1. ZrMnGe [Pnma]: r²SCAN cell volume (Z = 4) 204.7 Å³, volume per atom 17.06 Å³
2. GaB3N2P2 [#8]: GFN1-xTB (tight binding) unit cell volume (Z = 2) 171.6 Å³
3. HfCo2In [#71]: MACE-MPA-0 (machine-learned potential) cell volume (8 atoms) 120.6 Å³
4. HfTi3W2Al2 [#224]: PBEsol unit cell volume 260.5 Å³, number of formula units Z 2, volume per atom 16.28 Å³
5. HfZrMoSi2 [#65]: HISS unit cell volume (20 atoms) 332.5 Å³
6. CsI2 [C2/m]: r2SCAN+D3(BJ)-ATM+SOC conventional cell volume (12 atoms) 676.3 Å³
7. alpha-HGaO2 [Pnma]: PET-OMAD-S+D3(BJ) (machine-learned potential) volume of the conventional unit cell 128.3 Å³, number of atoms in the cell 16
8. TiWAl6 [#123]: PBE conventional cell volume 123.5 Å³, number of atoms in the cell 8, volume per atom 15.43 Å³
9. hexagonal FeGe [#191]: PBEsol unit-cell volume 83.39 Å³, number of atoms in the cell 6, volume per atom 13.90 Å³
10. Sc6Pd2Si [#189]: r²SCAN volume of the unit cell 184.9 Å³, number of atoms in the cell 9, volume per atom 20.54 Å³
11. In5P2As2Sb [#44]: GFN1-xTB (tight binding) unit cell volume 571.8 Å³, number of formula units Z 2
12. InTe [#187]: r2SCAN+rVV10 unit cell volume (Z = 4) 286.2 Å³
13. Pb6SiO8 [#216]: r²SCAN unit cell volume (Z = 4) 1207 Å³, volume per atom 20.11 Å³
14. NaBiRu2O6 [P4mm]: MACE-MPA-0 (machine-learned potential) unit cell volume 127.5 Å³, number of atoms in the cell 10
15. CsNaPb2I6 [#123]: PBEsol unit cell volume 485.3 Å³, number of atoms in the cell 10
16. Ge3STe2 [#8]: SevenNet-l3i5 (machine-learned potential) unit cell volume 314.8 Å³, number of formula units Z 2